Crystal, Space group, Functional, Result
orthorhombic YbNaSiO4, "Pnma, orthorhombic", r2SCAN, conventional cell volume (Z = 4) 355.6 Å³
tetragonal TiHf2O6, "P42/mnm, tetragonal", r2SCAN, conventional cell volume 212.6 Å³; number of atoms in the cell 18
monoclinic TiZrF4, "Pm, monoclinic", LDA, conventional cell volume 70.83 Å³; number of formula units Z 1
monoclinic Sc5YN6, "C2/m, monoclinic", r2SCAN, conventional cell volume 286.6 Å³; number of formula units Z 2
orthorhombic Fe11TiYC, "Imm2, orthorhombic", r2SCAN, conventional cell volume 357.8 Å³; number of atoms in the cell 28
monoclinic Hf3S5Se, "Cm, monoclinic", r2SCAN+D3(BJ), conventional cell volume (18 atoms) 412.1 Å³
orthorhombic Os2Ge3, "Pbcn, orthorhombic", r2SCAN, conventional cell volume (40 atoms) 616.4 Å³
trigonal Al3Pt2Ni, "P-3m1, trigonal", r2SCAN, conventional cell volume 81.72 Å³; number of formula units Z 1; volume per atom 13.62 Å³
tetragonal Ga4Ru4Sc, "I4/mmm, tetragonal", r2SCAN, conventional cell volume (18 atoms) 279.4 Å³
tetragonal BeBa3N2Se, "P4/mmm, tetragonal", r2SCAN, conventional cell volume (7 atoms) 179.6 Å³
orthorhombic Zr3TaCN3, "Pmm2, orthorhombic", AM05, conventional cell volume 92.75 Å³; number of atoms in the cell 8
tetragonal Ni14CrSi, "P4/mmm, tetragonal", r2SCAN, conventional cell volume (16 atoms) 170.2 Å³
monoclinic PbSnLi2Br6, "Pm, monoclinic", r2SCAN, conventional cell volume 323.9 Å³; number of formula units Z 1
Lu2Co3OsSi4, P-4m2, r2SCAN, conventional cell volume 146.5 Å³; number of formula units Z 1
cubic Rb3AsSe4, "I-43m, cubic", r2SCAN+rVV10, conventional cell volume 543.8 Å³; number of formula units Z 2; volume per atom 33.99 Å³
monoclinic AlScSi2O7, "C2, monoclinic", PBEsol, conventional cell volume (Z = 2) 230.5 Å³; volume per atom 10.48 Å³
monoclinic Al4Ir6Rh3Ag3, "Cm, monoclinic", PET-OMAD-S (machine-learned potential), conventional cell volume 458.5 Å³; number of atoms in the cell 32; volume per atom 14.33 Å³
tetragonal Sb4AlP4As, "I-4m2, tetragonal", PBEsol, conventional cell volume 521.6 Å³; number of atoms in the cell 20
Co3Pd5, P4/mmm, r2SCAN, conventional cell volume 109.0 Å³; number of atoms in the cell 8
tetragonal MgTl2GeSe4, "I-42m, tetragonal", r2SCAN+rVV10, conventional cell volume (Z = 2) 424.5 Å³
orthorhombic W3V2O12, "Pbcn, orthorhombic", r2SCAN+U, conventional cell volume 1145 Å³; number of formula units Z 4
orthorhombic Ga2InPAs2, "Imm2, orthorhombic", MACE-MPA-0+D3(BJ) (machine-learned potential), conventional cell volume 286.2 Å³; number of formula units Z 2
monoclinic ZrHfSr2O6, "Cm, monoclinic", PBEsol, conventional cell volume 299.5 Å³; number of formula units Z 2
tetragonal AgCaSr, "I4mm, tetragonal", LDA, conventional cell volume (6 atoms) 181.1 Å³; volume per atom 30.19 Å³
tetragonal Bi2OSe2, "P4/nmm, tetragonal", vdW-DF3-opt2, conventional cell volume (Z = 2) 241.9 Å³; volume per atom 24.19 Å³
Ag3MoI2Cl6, C2/m, r2SCAN+U+rVV10, conventional cell volume 626.6 Å³; number of atoms in the cell 24
LiBa2Sr2B3N6, Fmmm, PBEsol, conventional cell volume (56 atoms) 868.1 Å³; volume per atom 15.50 Å³
Rh4SnAs3, Pm, r2SCAN, conventional cell volume 130.2 Å³; number of formula units Z 1; volume per atom 16.27 Å³
rock-salt CaSe, Fm-3m, PET-MAD-S 1.6 (machine-learned potential), conventional cell volume (8 atoms) 210.0 Å³; volume per atom 26.25 Å³
orthorhombic HfSiO4, "Cmmm, orthorhombic", PBEsol, conventional cell volume (Z = 2) 121.2 Å³
AuPd2AgSn2, P3m1, AM05, conventional cell volume (6 atoms) 105.0 Å³
W2Mo, Cmcm, PET-OMat-S (machine-learned potential), conventional cell volume 192.5 Å³; number of formula units Z 4; volume per atom 16.04 Å³